Calculated properties

beryllium tin antimonide (BeSnSb2) (I-42d) by SCAN -> cell volume V 447.7 Å³, number of atoms in the cell 16
corundum-type gallium oxide by optB88-vdW -> unit-cell volume (hexagonal axes) 306.2 Å³, number of formula units Z 6, volume per atom 10.21 Å³